DFT results

Formula  Space group  System  Functional  Lowest q = 0 optical phonon frequency ν_opt (minus sign if imaginary) [cm-1]
As3 Ga4 In1 P2  R3m  (0001)-plane biaxial strain: -2.4%  HSE06 hybrid DFT  43.78
Ga1 Mn4 Si4 Zn3  Amm2  -  PET-OMat-S (machine-learned potential)  100.4